DFT results

At the hybrid DFT (HSE06) level, a disordered solid solution of Sc₂Te₁.₁₂₅Se₁.₈₇₅ (Fddd) shows a calculated band gap of 1.0 eV.

At the r2SCAN+rVV10 level, trigonal Br₂GeTb₂ (P3̄m1) shows a formation enthalpy of -1.7 eV atom⁻¹.

At the hybrid DFT (HSE06) level, rhombohedral Ba₂NbO₆Tl (R3̄) shows a formation enthalpy of -2.4 eV atom⁻¹.

According to DFT (r2SCAN), tetragonal AgFeZn₆ (P4/mmm) has a largest sphere-integrated spin magnetic moment of 2.60 μ_B.

At the r2SCAN with spin–orbit coupling level, SrC2O2N2 (R3c) shows a magnitude of the valence-band spin splitting of 0.00 meV and a magnitude of the conduction-band spin splitting of 0.00 meV.

At the r2SCAN+rVV10 level, PbS(110) (Fm3̄m)/SiO₂(110) (I4̄2d), coincidence cell 2 shows a work per unit area to separate the interface into two free surfaces of 1.33 J m⁻², a minimum atom–atom distance between film and substrate of 2.11 Å and an interfacial dipole of -3.22 eV.

According to r2SCAN+rVV10, amorphous Si₀.₈₂Mg₀.₁₈O₁.₄₄N₀.₂₅ (remark: a learned potential made the glass; the cells have voids) has a density d of 2.51 g/cm3.

According to TASK, S substituting for O (site 3 of 7) in SrHgAs2O7 (P-1) (7.14% S) has a calculated widest band gap in the vicinity of the Fermi level of 2.399 eV and a calculated HOMO-LUMO gap of 2.399 eV.

At the r2SCAN with spin–orbit coupling level, monoclinic CdCu₂GeS₂Te₂ (C2) (remark: The undoped crystal's own electrons and holes change the coefficient by 10 μV/K or more up to 10¹⁸ per cm³ at 600 K and up to 10¹⁹ at 900 K, and the second set's often at heavier doping and lower temperature too. Those values, of which some even have their sign reversed, hang on the gap, and on giving electrons and holes the same relaxation time. r2SCAN usually makes a gap too narrow. HSE06 gives these bands a gap of 0.97 eV) shows a ratio of electrical conductivity to relaxation time at room temperature without doping of 0.00083 ×10¹⁸ per Ω m s, a ratio of electrical conductivity to relaxation time at 600 K without doping of 0.084 ×10¹⁸ per Ω m s and a ratio of electrical conductivity to relaxation time at 900 K without doping of 0.53 ×10¹⁸ per Ω m s.

According to DFT (r2SCAN), orthorhombic BiNZr₃ (Cmcm) has a shear modulus G of 53 GPa and a Young modulus of 141 GPa.

At the DFT (LDA) level, Cr2FeN (P63/mmc) shows a lowest zone-center optical phonon frequency (negative if imaginary) of 80.27 cm^-1.

At the r2SCAN+rVV10 level, the (111) triclinic HgO₃V surface (P1̄) (remark: perhaps lowered by a distortion) shows an E_surf of 0.6 J m⁻².

In experiments on CaSO4 (P6422), the formation enthalpy is -2.4326 eV/atom (soluble form α, 298 K). According to DFT (r2SCAN), gamma-calcium sulfate (P6₄22) has a formation enthalpy of -2.4 eV atom⁻¹.

According to DFT (r2SCAN), tetragonal EuTl₂Y (P4/mmm) has a number of 6s electrons per thallium atom in filled states of 1.3, a Tl 6s-band center vs. E_F (occupied states) of -6.86 eV, a number of 6p electrons per thallium atom in filled states of 2.1 and a Tl 6p-band center vs. E_F (occupied states) of -1.75 eV.

At the hybrid DFT (HSE06) level, Al at a substitutional site complexed with O at an interstitial site in diamond-cubic germanium shows a pairing energy for Al_{Ge}⁻ + Oᵢ⁰ ⇌ (Al_{Ge}-Oᵢ)⁻ (positive = bound) of 0.72 eV.

At the r2SCAN with spin–orbit coupling level, Al16Si2B6O37 (C2/m) shows a magnitude of the valence-band spin splitting of 0.00 meV, a linear spin-splitting coefficient for holes of 0.00 eV Å, a magnitude of the conduction-band spin splitting of 0.00 meV and a linear spin-splitting coefficient of the conduction band of 0.00 eV Å.